Computed values

crystal  symmetry  system  method  surface ionization potential [eV]
tetragonal BaTiO3  P4mm  (100) surface, ending in TiO2 over BaO, from the bulk band edges  HSE  7.3